Calculated properties

[r2SCAN] tetragonal AgMg2AlS4 (001) [I-42m], terminated by a half-occupied layer of Mg over 2 S: energy of occupied surface states above the valence band maximum = 0.64 eV, mean in-plane tensile surface stress = -1.2 N/m
[r2SCAN] triclinic Ba3Si2B6O16 (010) [P-1], terminated by Ba over O: energy of occupied surface states above the valence band maximum = 0.39 eV, mean in-plane tensile surface stress = -0.6 N/m
[r2SCAN] m-hafnium dioxide (001), terminated by O over O and Hf: energy of occupied surface states above the valence band maximum = 0.32 eV, mean in-plane tensile surface stress = 3.2 N/m
[r²SCAN+U] monoclinic ZnInVF6 (100) [C2], terminated by a half-occupied layer of F over a half-occupied layer of F and F: energy of occupied surface states above the valence band maximum = 0.14 eV, mean in-plane tensile surface stress = 0.1 N/m
[r2SCAN] monoclinic Na3BS3 (sodium orthothioborate) [C2/c], (001) face, terminated by a half-occupied layer of Na over BS3: energy of occupied surface states above the valence band maximum = 0.15 eV, mean in-plane tensile surface stress = -0.3 N/m
[r2SCAN] PtSnS [Pca21], (100) surface, ending in SnS over Pt: energy of occupied surface states above the valence band maximum = 0.47 eV, depth of empty surface states below the conduction band minimum = 0.17 eV, mean in-plane tensile surface stress = -0.6 N/m
[r2SCAN] triclinic Na2Cr2O7 (disodium dichromate) [P-1], (011) face, terminated by a half-occupied layer of O over O, Cr, a half-occupied layer of O and Na2CrO3: energy of occupied surface states above the valence band maximum = 0.22 eV, mean in-plane tensile surface stress = 0.1 N/m
[r2SCAN] tetragonal CaMg3SiN4 (101) [I41/a], terminated by Mg over Mg (out of MgN), MgN, N (out of MgN) and CaMg: energy of occupied surface states above the valence band maximum = 0.33 eV, depth of empty surface states below the conduction band minimum = 1.38 eV, mean in-plane tensile surface stress = 1.8 N/m
[r2SCAN] tetragonal BaC4O4 (barium squarate) [I4/mcm], (112) face, terminated by O over CO2: energy of occupied surface states above the valence band maximum = 0.44 eV, depth of empty surface states below the conduction band minimum = 0.15 eV, mean in-plane tensile surface stress = -0.1 N/m
[r2SCAN] 8H-zinc(II) sulfide (21-30), terminated by ZnS (out of Zn3S3) over Zn2S2 (out of Zn3S3) and Zn2S2: energy of occupied surface states above the valence band maximum = 0.44 eV, mean in-plane tensile surface stress = 0.1 N/m
[r²SCAN+rVV10] příbramite (copper antimony diselenide) [Pnma], (001) face, terminated by Sb over Se: energy of occupied surface states above the valence band maximum = 0.10 eV, mean in-plane tensile surface stress = 0.1 N/m
[r²SCAN+rVV10] triclinic C3H12NNaO8P2 (010) [P-1], terminated by O over H: energy of occupied surface states above the valence band maximum = 0.26 eV, mean in-plane tensile surface stress = -0.2 N/m
[r2SCAN] SrSnSi3O9 [P-6c2], (11-20) surface, ending in SiO2 over O: energy of occupied surface states above the valence band maximum = 2.04 eV, depth of empty surface states below the conduction band minimum = 1.79 eV, mean in-plane tensile surface stress = 1.5 N/m
[r2SCAN] zircon-type tantalum orthoborate (112), terminated by O over O and TaB: energy of occupied surface states above the valence band maximum = 0.24 eV, mean in-plane tensile surface stress = 2.9 N/m
[r²SCAN+U] monoclinic CoB2S4O16 (10-1) [P21/c], terminated by O (out of 3 O) over O, S, a half-occupied layer of O, O, S, BO, 2 O (out of 3 O) and Co: energy of occupied surface states above the valence band maximum = 1.09 eV, mean in-plane tensile surface stress = 0.1 N/m
[r2SCAN] monoclinic In2Sn3S7 (100) [P21/m], terminated by S over SnS: energy of occupied surface states above the valence band maximum = 0.12 eV, mean in-plane tensile surface stress = -0.2 N/m
[r2SCAN] monoclinic MgP4 (magnesium tetraphosphide) [P21/c], (010) face, terminated by P over P: energy of occupied surface states above the valence band maximum = 0.17 eV, mean in-plane tensile surface stress = 1.1 N/m
[r2SCAN] SrTi(BO3)2 [R-3], (10-14) surface, ending in O over O and B: energy of occupied surface states above the valence band maximum = 0.58 eV, mean in-plane tensile surface stress = 1.4 N/m
[r²SCAN+rVV10] triclinic Sb2S6O21 (011) [P-1], terminated by 2 O over O: energy of occupied surface states above the valence band maximum = 0.53 eV, depth of empty surface states below the conduction band minimum = 0.34 eV, mean in-plane tensile surface stress = -0.1 N/m
[r2SCAN] triclinic Ba3Ga4O9 (001) [P-1], terminated by Ga over 3 O, Ba and BaGaO: energy of occupied surface states above the valence band maximum = 0.50 eV, mean in-plane tensile surface stress = 0.5 N/m
[r²SCAN+U] orthorhombic KNa2FeO3 (100) [Pnma], terminated by a half-occupied layer of Na4O2 over KFeO: energy of occupied surface states above the valence band maximum = 0.27 eV, depth of empty surface states below the conduction band minimum = 1.56 eV, mean in-plane tensile surface stress = -0.1 N/m
[r2SCAN] CaP4O11 [P21/c], (001) surface, ending in half a plane of O over half a plane of O and 2 O: energy of occupied surface states above the valence band maximum = 1.16 eV, depth of empty surface states below the conduction band minimum = 1.98 eV, mean in-plane tensile surface stress = 0.1 N/m
[r²SCAN+U] monoclinic SrV(PO4)2 (001) [C2/m], terminated by a half-occupied layer of Sr over O: energy of occupied surface states above the valence band maximum = 0.10 eV, mean in-plane tensile surface stress = -0.7 N/m
[r²SCAN+U] monoclinic NiV2O6 (nickel(II) metavanadate) [C2/c], (11-1) face, terminated by O over V: energy of occupied surface states above the valence band maximum = 0.42 eV, mean in-plane tensile surface stress = -0.3 N/m